Computed values

r2SCAN+rVV10 shifted to the HSE06 gap run on monoclinic Cs2CePm2Se6 (space group C2/m, #12) (remark: 4f levels left out) finished: calculated optical absorption onset relative to E_g = 0.18 eV, direct-transition absorption onset at α = 10 × 10⁴ cm⁻¹ = 2.58 eV, direct absorption coefficient at 589 nm = 0.00 per μm, photovoltaic efficiency limit of a 0.5 μm film from direct optical transitions = 16.0 %
r2SCAN+rVV10 shifted to the HSE06 gap run on monoclinic Cs2PuS3 (space group P2_1/m, #11) finished: calculated optical absorption onset relative to E_g = 0.03 eV, direct absorption coefficient at 589 nm = 7.2 per μm, photovoltaic efficiency limit of a 0.5 μm film from direct optical transitions = 29.3 %
r2SCAN shifted to the HSE06 gap run on Ac2BiIrO8 (space group P-1) finished: calculated optical absorption onset relative to E_g = 0.05 eV, direct-transition absorption onset at α = 10 × 10⁴ cm⁻¹ = 2.50 eV, direct absorption coefficient at 589 nm = 0.00 per μm, photovoltaic efficiency limit of a 0.5 μm film from direct optical transitions = 15.0 %
r2SCAN+rVV10 shifted to the HSE06 gap run on monoclinic Cs3KAu2Sb2 (space group Pm, #6) finished: calculated optical absorption onset relative to E_g = 0.12 eV, direct-transition absorption onset at α = 10 × 10⁴ cm⁻¹ = 2.16 eV, direct absorption coefficient at 589 nm = 6.8 per μm, photovoltaic efficiency limit of a 0.5 μm film from direct optical transitions = 26.4 %